intermetallic MnNi₅ (space group P-62m), under biaxial strain of -2.25% in the (0001) plane, other dimensions fixed
functional: hybrid DFT (HSE06)
net magnetic moment μ: 1.29 μB per atom

Ti2MoGe2 (space group P4/mbm)
functional: DFT-PBEsol
net magnetic moment μ: 0.00 μB per atom

InSbTe₂ (space group R-3m)
functional: r2SCAN+rVV10
net magnetic moment μ: 0.00 μB per atom

TiRu₂O₇ (titanium ruthenium oxide) (space group P2₁/c)
functional: r2SCAN+rVV10
net magnetic moment μ: 0.00 μB per atom

CsCrTe₂ (cesium chromium telluride) (space group R-3m), (11-20) slab, d_slab = 4.1 Å
functional: HSEsol
net magnetic moment μ: 0.75 μB per atom

MnCaPH (space group P6₃mc), constrained to the CaCdPH lattice
functional: WC
net magnetic moment μ: 1.19 μB per atom

Al₂Ge₂O₇ (space group P2₁/c)
functional: DFT (r2SCAN)
net magnetic moment μ: 0.00 μB per atom

Pb2IrF8 (space group C2/m)
functional: DFT (r2SCAN)
net magnetic moment μ: 0.09 μB per atom

Fe2Pd8Au, (001) film, about 12 Å thick (on the ordered crystal's own axes)
functional: WC
net magnetic moment μ: 0.81 μB per atom

Rb₂LiUBr₆ (rubidium lithium uranium bromide) (space group Fm-3m)
functional: r2SCAN+U
net magnetic moment μ: 0.30 μB per atom

Ti19N20 (space group Pmmm)
functional: DFT (r2SCAN)
net magnetic moment μ: 0.00 μB per atom

Mg₄ZrS₅ (magnesium zirconium sulfide) (space group P6₃/mmc)
functional: DFT (r2SCAN)
net magnetic moment μ: 0.00 μB per atom

Bi₂ZrO₅ (bismuth zirconium oxide) (space group Pnma)
functional: r2SCANh
net magnetic moment μ: 0.00 μB per atom

V₂MgP₂O₁₀ (space group C2/m), ε = +2% along [010], all other strain components zero
functional: hybrid DFT (HSE06)
net magnetic moment μ: 0.13 μB per atom

AgCu₂F₄ (silver copper fluoride) (space group C2/c)
functional: r2SCAN+U
net magnetic moment μ: 0.00 μB per atom

Mn3SnGe2 (space group P6/mmm)
functional: DFT (r2SCAN)
net magnetic moment μ: 0.00 μB per atom

intermetallic Ti₃FeIr₂ (space group P4/mmm)
functional: DFT (r2SCAN)
net magnetic moment μ: 0.00 μB per atom

intermetallic MnFeNi₄ (space group Pmmm)
functional: DFT-PBEsol
remark: doubtful: it relaxed to a cell whose proportions differ from the given one's by over 8%
net magnetic moment μ: 0.97 μB per atom

CaMgPuN3 (space group P21/m)
functional: DFT (r2SCAN)
net magnetic moment μ: 0.50 μB per atom

Sr₈Mo₈O₂₃ (strontium molybdenum oxide) (space group I4/mmm)
functional: DFT (r2SCAN)
net magnetic moment μ: 0.01 μB per atom

intermetallic ZrPb₂ (space group I4/mcm)
functional: DFT (r2SCAN)
net magnetic moment μ: 0.00 μB per atom

intermetallic FeGa₂Al₆ (space group P-62m)
functional: DFT (r2SCAN)
net magnetic moment μ: 0.05 μB per atom

Li₂Cs₃GeAsP₂ (space group P-1)
functional: rev-vdW-DF2
net magnetic moment μ: 0.00 μB per atom

Ga₂Se (gallium selenide) (space group R-3)
functional: r2SCAN+rVV10
net magnetic moment μ: 0.00 μB per atom

Gd2Zr2O7 (space group Fd-3m)
functional: hybrid DFT (HSE06)
net magnetic moment μ: 0.00 μB per atom

intermetallic La₅Hg₂ (space group C2/c)
functional: DFT (r2SCAN)
net magnetic moment μ: 0.00 μB per atom

Rb4PbPa3O12 (space group Im-3m)
functional: DFT (r2SCAN)
net magnetic moment μ: 0.05 μB per atom

CaCr₂O₁₀P₂ (space group Fddd)
functional: r2SCAN+U
net magnetic moment μ: 0.27 μB per atom

chalcopyrite SnMgAs₂
functional: hybrid DFT (HSE06)
net magnetic moment μ: 0.00 μB per atom

SrPrCoO₄ (strontium praseodymium cobalt oxide) (space group I4mm)
functional: r2SCAN+U
remark: 4f moments left out
net magnetic moment μ: 0.00 μB per atom

Mg₃ZnBeTe₅ (magnesium zinc beryllium telluride) (space group P2₁)
functional: r2SCAN+rVV10
net magnetic moment μ: 0.00 μB per atom

CrNi5P (space group P4/mmm)
functional: DFT (r2SCAN)
net magnetic moment μ: 0.46 μB per atom